When KMnAcCl₆ (space group P3̄1c) is calculated with r²SCAN+U+rVV10, the distance between the nearest manganese and chlorine atoms is 2.55 Å, the distance between the nearest actinium and chlorine atoms is 2.89 Å and the distance between the nearest potassium and chlorine atoms is 3.09 Å.

We ran r2SCAN meta-GGA on YPtSi (space group Pnma) and found that its distance between the nearest platinum and silicon atoms is 2.50 Å and its distance between the nearest yttrium and silicon atoms is 2.97 Å.

When Nb₂PdTe₆ (space group C2/m) is calculated with r²SCAN+rVV10, the distance between the nearest palladium and tellurium atoms is 2.62 Å and the distance between the nearest niobium and tellurium atoms is 2.80 Å.

When C₁₀H₁₁NO₃S (space group P1̄) is calculated with r²SCAN+rVV10, the distance between the nearest carbon and hydrogen atoms is 1.08 Å, the distance between the nearest carbon and oxygen atoms is 1.22 Å, the nearest-neighbour C–C distance is 1.38 Å, the distance between the nearest carbon and nitrogen atoms is 1.41 Å and the distance between the nearest oxygen and sulfur atoms is 1.44 Å.

We ran r2SCAN meta-GGA on Sr₂RhAuAl₄ (space group Amm2) and found that its distance between the nearest rhodium and aluminum atoms is 2.52 Å, its distance between the nearest gold and aluminum atoms is 2.61 Å, its distance between the nearest strontium and rhodium atoms is 3.05 Å and its distance between the nearest strontium and gold atoms is 3.15 Å.

We ran r²SCAN+U on Ca₂NiWO₆ (space group C2/m) and found that its distance between the nearest tungsten and oxygen atoms is 1.91 Å, its distance between the nearest nickel and oxygen atoms is 2.04 Å and its distance between the nearest calcium and oxygen atoms is 2.31 Å.

We ran r2SCAN meta-GGA on Pr₂InGe₂ (space group P4/mbm) and found that its nearest-neighbour Ge–Ge distance is 2.51 Å, its distance between the nearest indium and germanium atoms is 3.05 Å and its distance between the nearest praseodymium and germanium atoms is 3.09 Å.

We ran r²SCAN+rVV10 on C₃H₃KN₁₀O₂ (space group P1̄) and found that its distance between the nearest oxygen and hydrogen atoms is 0.98 Å, its distance between the nearest nitrogen and hydrogen atoms is 1.02 Å, its nearest-neighbour N–N distance is 1.13 Å, its distance between the nearest oxygen and nitrogen atoms is 1.29 Å, its distance between the nearest carbon and nitrogen atoms is 1.33 Å and its distance between the nearest potassium and oxygen atoms is 2.80 Å.

We ran r2SCAN meta-GGA on Sc₆Cu₇Zn₁₆ (space group Fm3̄m) and found that its distance between the nearest copper and zinc atoms is 2.45 Å and its distance between the nearest scandium and zinc atoms is 2.90 Å.

When Ni₅AlAs (space group P4/mmm) is calculated with r2SCAN meta-GGA, the distance between the nearest nickel and arsenic atoms is 2.32 Å, the distance between the nearest nickel and aluminum atoms is 2.49 Å and the nearest-neighbour Ni–Ni distance is 2.49 Å.

When CuMg(SeO4)2 (space group P21/c) is calculated with r2SCAN meta-GGA, the distance between the nearest selenium and oxygen atoms is 1.63 Å, the distance between the nearest copper and oxygen atoms is 1.90 Å and the distance between the nearest magnesium and oxygen atoms is 2.02 Å.

When SrF₃ (space group Cmcm) is calculated with r2SCAN meta-GGA, the nearest-neighbour F–F distance is 1.99 Å and the distance between the nearest strontium and fluorine atoms is 2.40 Å.

When Ru₄O₃F₉ (space group P1) is calculated with r2SCAN meta-GGA, the distance between the nearest ruthenium and oxygen atoms is 1.78 Å and the distance between the nearest ruthenium and fluorine atoms is 1.99 Å.

When C₁₈H₁₂ClN₅ (space group P1̄) is calculated with r²SCAN+rVV10, the distance between the nearest carbon and hydrogen atoms is 1.08 Å, the distance between the nearest carbon and nitrogen atoms is 1.32 Å, the nearest-neighbour C–C distance is 1.39 Å and the distance between the nearest carbon and chlorine atoms is 1.74 Å.

When C₁₀H₁₀Cl₂N₂Pd (space group C2/c) is calculated with r²SCAN+rVV10, the distance between the nearest hydrogen and carbon atoms is 1.08 Å, the distance between the nearest nitrogen and carbon atoms is 1.34 Å, the distance between the nearest nitrogen and palladium atoms is 2.02 Å and the distance between the nearest palladium and chlorine atoms is 2.31 Å.

When LaMg₂NbN₄ (space group Pmn2₁) is calculated with r2SCAN meta-GGA, the distance between the nearest niobium and nitrogen atoms is 1.94 Å, the distance between the nearest magnesium and nitrogen atoms is 2.08 Å and the distance between the nearest lanthanum and nitrogen atoms is 2.38 Å.

When GeV₂Br₆ (space group C2/m) is calculated with r²SCAN+U+rVV10, the distance between the nearest vanadium and bromine atoms is 2.65 Å and the distance between the nearest germanium and bromine atoms is 2.78 Å.

When Sr₈In₂Al (space group Immm) is calculated with r2SCAN meta-GGA, the distance between the nearest strontium and aluminum atoms is 3.35 Å, the distance between the nearest strontium and indium atoms is 3.60 Å and the nearest-neighbour Sr–Sr distance is 3.63 Å.

We ran r²SCAN+rVV10 on TlHg₅Cl₁₁ (space group C2/m) and found that its distance between the nearest mercury and chlorine atoms is 2.32 Å and its distance between the nearest thallium and chlorine atoms is 3.21 Å.

We ran r2SCAN meta-GGA on KPaVO5 (space group C2/c) and found that its distance between the nearest vanadium and oxygen atoms is 1.78 Å, its distance between the nearest protactinium and oxygen atoms is 2.12 Å and its distance between the nearest potassium and oxygen atoms is 2.59 Å.

When YMnNi₂ (space group R3̄m) is calculated with r2SCAN meta-GGA, the distance between the nearest manganese and nickel atoms is 2.42 Å and the distance between the nearest yttrium and nickel atoms is 2.76 Å.

When Fe₃N₂ (space group Pbcm) is calculated with r2SCAN meta-GGA, the distance between the nearest iron and nitrogen atoms is 1.79 Å.

We ran r2SCAN meta-GGA on TmMo2SbO9 (space group C2/c) and found that its distance between the nearest molybdenum and oxygen atoms is 1.73 Å, its distance between the nearest antimony and oxygen atoms is 2.00 Å and its distance between the nearest thulium and oxygen atoms is 2.26 Å.

We ran r2SCAN meta-GGA on Co₂PtAl₃ (space group P4/mmm) and found that its distance between the nearest cobalt and aluminum atoms is 2.46 Å and its distance between the nearest platinum and aluminum atoms is 2.64 Å.

We ran r²SCAN+U on CuRhO₃ (space group Cmmm) and found that its distance between the nearest copper and oxygen atoms is 1.84 Å and its distance between the nearest rhodium and oxygen atoms is 1.96 Å.

When SiAt4O12 (space group P-1) is calculated with r2SCAN meta-GGA, the distance between the nearest silicon and oxygen atoms is 1.79 Å and the distance between the nearest astatine and oxygen atoms is 1.91 Å.

When MgPt₂Zn₆ (space group C2/m) is calculated with r2SCAN meta-GGA, the distance between the nearest platinum and zinc atoms is 2.68 Å, the nearest-neighbour Zn–Zn distance is 2.68 Å and the distance between the nearest magnesium and platinum atoms is 2.73 Å.

When Ti6Ru5Ir (space group Immm) is calculated with r2SCAN meta-GGA, the distance between the nearest titanium and ruthenium atoms is 2.64 Å and the distance between the nearest titanium and iridium atoms is 2.67 Å.

When C₁₃H₁₁NS₂ (space group P1̄) is calculated with r²SCAN+rVV10, the distance between the nearest carbon and hydrogen atoms is 1.08 Å, the nearest-neighbour C–C distance is 1.21 Å, the distance between the nearest carbon and nitrogen atoms is 1.31 Å and the distance between the nearest carbon and sulfur atoms is 1.75 Å.

We ran r2SCAN meta-GGA on SrLa₂Au₂ (space group P4/mbm) and found that its distance between the nearest lanthanum and gold atoms is 3.22 Å and its distance between the nearest strontium and gold atoms is 3.37 Å.

We ran r2SCAN meta-GGA on La₇Fe₄C₉ (space group C2/m) and found that its nearest-neighbour C–C distance is 1.32 Å, its distance between the nearest iron and carbon atoms is 1.79 Å and its distance between the nearest lanthanum and carbon atoms is 2.61 Å.

We ran r²SCAN+U on cubic SrNiO₃ and found that its distance between the nearest nickel and oxygen atoms is 1.92 Å and its distance between the nearest strontium and oxygen atoms is 2.71 Å.